Simulation summary

crystal & space group & theory & calculated difference between the minimum direct gap and the fundamental gap with the TASK functional [eV] \\
\hline
Ba2SrTeO6 & Fm-3m & TASK & 0.00 \\